orthorhombic ordered In0.5Ga0.5N (Pna21, no. 33) by r2SCAN meta-GGA -> ionisation energy of a hydrogen-like donor 11.2 meV, effective donor Bohr radius aD 55.0 Å, ε_static (point-charge screening) 11.7